Calculated properties

AuLaPd2 (R-3m) by PBEsol => bulk resistivity × MFP, directional mean 14.27 10⁻¹⁶ Ω m², ρ_0λ within the basal plane 11.66 10⁻¹⁶ Ω m², ρ_0λ along c 25.86 10⁻¹⁶ Ω m², Poisson's ratio from the Hill-averaged bulk and shear moduli 0.365, polycrystalline longitudinal sound velocity 3.262 km/s, shear sound speed (polycrystalline) 1.502 km/s
CInMo2 (R3m) by PBEsol => bulk resistivity × MFP, directional mean 10.81 10⁻¹⁶ Ω m², ρ_0λ within the basal plane 8.800 10⁻¹⁶ Ω m², ρ_0λ along c 19.91 10⁻¹⁶ Ω m², Poisson's ratio from the Hill-averaged bulk and shear moduli 0.274, polycrystalline longitudinal sound velocity 5.901 km/s, shear sound speed (polycrystalline) 3.291 km/s
AuNiPtTa (I-4m2), in the TaIrPtNi lattice by PBEsol => bulk resistivity × MFP, directional mean 14.51 10⁻¹⁶ Ω m², ρ_0λ within the basal plane 14.19 10⁻¹⁶ Ω m², ρ_0λ along c 15.20 10⁻¹⁶ Ω m²
NiRh5 (P-6m2) by r2SCAN => bulk resistivity × MFP, directional mean 5.134 10⁻¹⁶ Ω m², ρ_0λ within the basal plane 4.515 10⁻¹⁶ Ω m², ρ_0λ along c 7.073 10⁻¹⁶ Ω m²